Calculated properties

a-Al2O3 covered by largely disordered Al3Pt by r2SCAN with HSE06 band edges (remark: a learned potential made the glass; doubtful) -> hole barrier 4.644 eV
tetragonal BaCdSbH (P4/nmm) by r2SCAN+rVV10 -> field gradient Vzz (Ba) 7.26 ×10²¹ V/m², field gradient's asymmetry (Ba) 0.00, quadrupole coupling size (Ba) 41.4 MHz, highest NQR line (Ba) 20.7 MHz, field gradient Vzz (Cd) -2.60 ×10²¹ V/m², field gradient's asymmetry (Cd) 0.00
tetragonal GePtO4 (I41md) by DFT-HSE06 -> calculated smallest direct gap 2.819 eV
trigonal CrS2 (P-3m1) by OFR2 -> magnetic moment 0.70 μB per atom
Li4Al3Ge3O12Cl sodalite by DFT-r2SCAN -> nearest neighbours (Al–O) 1.75 Å, nearest neighbours (Ge–O) 1.75 Å, nearest neighbours (Li–O) 2.00 Å, nearest neighbours (Li–Cl) 2.56 Å
Sr2CeTa2N6 (I4/mmm) by DFT-r2SCAN -> formation energy -1.53 eV per atom
ScIn3S6 (P21/m) by DFT (LDA) (remark: doubtful: it includes the strain energy of another functional's geometry) -> formation energy -0.98 eV per atom
triclinic C8H9BrN2O4 (P-1) by r2SCAN+rVV10 -> electrons per atom (filled shells, C 2p) 2.6, band centre from the valence band top (filled shells, C 2p) -5.51 eV, electrons per atom (filled shells, H 1s) 0.6, band centre from the valence band top (filled shells, H 1s) -6.08 eV, electrons per atom (filled shells, O 2p) 4.4, band centre from the valence band top (filled shells, O 2p) -4.41 eV
monoclinic Sc2CoGeSi (C2/m) by DFT-r2SCAN -> electrons per atom (filled shells, Ge 4p) 3.3, band centre from the Fermi level (filled shells, Ge 4p) -2.89 eV, electrons per atom (filled shells, Si 3p) 3.1, band centre from the Fermi level (filled shells, Si 3p) -3.51 eV
tetragonal CuGaAlO4 (P4122) by r2SCAN and HSE06 (remark: signs depend on the cell's orientation) -> piezoelectric strain coefficient (d14) 0.5 pC/N
tetragonal Sr2ZnO2Br2 (I4/mmm) by r2SCAN+rVV10 -> nearest neighbours (Zn–O) 2.04 Å, nearest neighbours (Sr–O) 2.60 Å, nearest neighbours (Zn–Br) 2.93 Å
CdSn2O5 (Cmcm) by DFT-r2SCAN -> electron effective mass 0.22 electron masses